When Tl2PtBrCl5 [I4mm] is calculated with r2SCAN+rVV10, the density-of-states mass of conduction electrons is 0.65 m₀, the CB effective density of states at 300 K is 1.3e+19 cm^-3, the ΔE to next CB is 1.02 eV, the m_h* is 1.7 m₀, the density of states effective mass of holes is 14 m₀ and the valence band effective density of states N_v at 300 K is 1.3e+21 cm^-3.

We ran r2SCAN on Ni2In-type calcium dihydride and found that its density-of-states mass of conduction electrons is 1.3 m₀, its CB effective density of states at 300 K is 3.9e+19 cm^-3, its ΔE to next CB is 0.00 eV, its m_h* is 0.27 m₀, its density of states effective mass of holes is 0.49 m₀ and its valence band effective density of states N_v at 300 K is 8.5e+18 cm^-3.

When Li2DyErS4 [P2/m] is calculated with r2SCAN, the density-of-states mass of conduction electrons is 0.97 m₀, the CB effective density of states at 300 K is 2.4e+19 cm^-3, the ΔE to next CB is 0.01 eV, the m_h* is 0.95 m₀, the density of states effective mass of holes is 2.8 m₀ and the valence band effective density of states N_v at 300 K is 1.1e+20 cm^-3.

We ran r2SCAN+rVV10 on C11H12N4O8Zn2 [P-1] and found that its density-of-states mass of conduction electrons is 12 m₀, its CB effective density of states at 300 K is 1e+21 cm^-3, its ΔE to next CB is 0.55 eV, its m_h* is 7.1 m₀, its density of states effective mass of holes is 8.2 m₀ and its valence band effective density of states N_v at 300 K is 5.9e+20 cm^-3.

We ran r2SCAN on Li3ScF6 [P-3c1] and found that its density-of-states mass of conduction electrons is 13 m₀, its CB effective density of states at 300 K is 1.1e+21 cm^-3, its ΔE to next CB is 0.00 eV, its m_h* is 14 m₀, its density of states effective mass of holes is 13 m₀ and its valence band effective density of states N_v at 300 K is 1.2e+21 cm^-3.

When SrCuCmS3 [Cmcm] is calculated with r2SCAN, the density-of-states mass of conduction electrons is 0.78 m₀, the CB effective density of states at 300 K is 1.7e+19 cm^-3, the CB1–CB2 separation within the CBM spin channel is 0.42 eV, the m_h* is 1.6 m₀, the density of states effective mass of holes is 2.0 m₀ and the valence band effective density of states N_v at 300 K is 7e+19 cm^-3.

When C13H10N4O [P-1] is calculated with r2SCAN+rVV10, the density-of-states mass of conduction electrons is 2.9 m₀, the CB effective density of states at 300 K is 1.2e+20 cm^-3, the ΔE to next CB is 0.13 eV, the m_h* is 16 m₀, the density of states effective mass of holes is 12 m₀ and the valence band effective density of states N_v at 300 K is 1.1e+21 cm^-3.

When SrCe2S4 [I-42d] is calculated with r2SCAN, the density-of-states mass of conduction electrons is 31 m₀, the CB effective density of states at 300 K is 4.2e+21 cm^-3, the CB1–CB2 separation within the CBM spin channel is 0.00 eV, the density of states effective mass of holes is 29 m₀, the valence band effective density of states N_v at 300 K is 4e+21 cm^-3 and the splitting between the top valence band and the next same-spin band is 0.00 eV.